Formula  Symmetry  Case  Theory  Remark  Result
Ba3Mg4La  P4/mmm  (110) surface, 11.7 Å film  HSEsol  -  near-Fermi-level density of states (DOS, window half-width ≈ 0.2 eV) 0.972 states/eV per atom
Sn2CGe  Fmm2  -  HSE06  -  near-Fermi-level density of states (DOS, window half-width ≈ 0.2 eV) 0.239 states/eV per atom; average Fermi velocity 9.403 10⁵ m/s
TaW2ReP4  C2  -  WC  -  near-Fermi-level density of states (DOS, window half-width ≈ 0.2 eV) 0.427 states/eV per atom
Y2ScIrIn3Sn2  Amm2  -  PBEsol  -  near-Fermi-level density of states (DOS, window half-width ≈ 0.2 eV) 0.283 states/eV per atom; VRH shear modulus G 48.55 GPa; E_VRH 121.7 GPa; Hill-averaged Poisson ratio 0.254; polycrystalline longitudinal sound velocity 4.268 km/s; polycrystalline shear wave velocity 2.452 km/s
TiNbMn2  P4/mmm  on the lattice of HfNbMn2  r2SCAN  doubtful  near-Fermi-level density of states (DOS, window half-width ≈ 0.2 eV) 1.074 states/eV per atom; average Fermi velocity 3.881 10⁵ m/s; spin polarization around the Fermi energy -41.24 %; highest spin magnetic moment among all atomic sites 2.898 Bohr magnetons
Ni2Co4Al3  P-3m1  at the lattice parameters of Ti2Co4Al3  HSEsol  -  near-Fermi-level density of states (DOS, window half-width ≈ 0.2 eV) 0.363 states/eV per atom; spin polarization around the Fermi energy -29.01 %; highest spin magnetic moment among all atomic sites 1.812 Bohr magnetons
ZrRh2Ag  P4/mmm  -  PBEsol  -  near-Fermi-level density of states (DOS, window half-width ≈ 0.2 eV) 0.899 states/eV per atom; average Fermi velocity 2.958 10⁵ m/s; VRH shear modulus G 89.30 GPa; E_VRH 233.1 GPa; second-order elastic constant C11 283.6 GPa; second-order elastic constant C12 140.2 GPa
Y2Ni2Te (11-20)  P-6m2  8.0 Å thick film  PBEsol  -  near-Fermi-level density of states (DOS, window half-width ≈ 0.2 eV) 0.808 states/eV per atom